| formula | symmetry | theory | cell volume [Å³] | number of atoms in the cell |
|---|---|---|---|---|
| tetragonal Ag2CuAsSe4 | I-4 | HSE06 hybrid DFT | 394.4 | 16 |